DFT results

1. Tl2CuVCl6 in P-3m1, trigonal: r2SCAN+U+rVV10 electron mass (in the ab plane) 2.4 m_e, electron mass (along c) 2.1 m_e
2. Sr3FeTa2O9 in C2/m, monoclinic: r2SCAN+U electron mass (at 2° from c) 1.1 m_e, electron mass (across that direction) 0.75 m_e
3. CsAuPuSe3 in Cmcm: r2SCAN+rVV10 electron mass (along a) 3.3 m_e, electron mass (along c) 43 m_e
4. MgSc2S4 (magnesium scandium sulfide) in Pnma, orthorhombic: DFT (r2SCAN) electron mass (along b) 0.46 m_e, electron mass (along a) 1.7 m_e, electron mass (along c) 4.4 m_e
5. C4H10ClNO in P-1, triclinic: r2SCAN+rVV10 electron mass (at 9° from [01−1]) 0.76 m_e, electron mass (at 18° from a) 1.4 m_e, electron mass (at 9° from [111]) 10 m_e
6. PbGdCuSe3 in Cmcm: r2SCAN+rVV10 electron mass (along a) 0.54 m_e, electron mass (along b) 0.54 m_e, electron mass (along c) 5.5 m_e
7. KTlGeF6 in P312, trigonal: DFT (r2SCAN) electron mass (in the ab plane) 0.90 m_e, electron mass (along c) 0.54 m_e
8. C7H6Br2N4Zn in P21/c, monoclinic: r2SCAN+rVV10 electron mass (at 12° from the normal to the ab plane) 10 m_e, electron mass (along b) 16 m_e, electron mass (at 12° from a) 33 m_e